Crystal, Symmetry, Case, Theory, Energy of defect formation with the Fermi level at the gap centre [eV]
BaNiO2, Cmcm, "Cl on O's site, in the growth that favours it most", r2SCAN with HSE06 band edges, 2.60